Computed values

At the r²SCAN+rVV10 level, Na2Bi2US6 in C2/m shows a largest spin moment within a sphere of 1.90 μB.
According to DFT-r2SCAN, Ti3VN4 in Pm-3m has a mean linear thermal expansion at 300 K of 7.0 ppm/K, a mean linear thermal expansion from 300 to 1000 K of 8.5 ppm/K, a fully quasi harmonic thermal expansion at 300 K of 7.2 ppm/K, a mean Gruneisen parameter at 300 K of 1.78, a thermal pressure at 300 K of 5.8 MPa/K and a zero point swelling of 0.75 % of volume.
At the r²SCAN+rVV10 with HSE06 band edges level, SrN2O6(100) deposited on calcium titanate (010) shows a valence offset (film less substrate) of -1.21 eV and a conduction offset (film less substrate) of 0.649 eV.
According to DFT-r2SCAN, C14 CrBe2 has an electron density of states mass of 6.9 m_e, an effective density of conduction states at 300 K of 4.5e+20 per cm³, a distance to the next conduction band of its spin of 0.00 eV, a hole mass of 1.4 m_e, a hole density of states mass of 4.0 m_e and an effective density of valence states at 300 K of 2e+20 per cm³.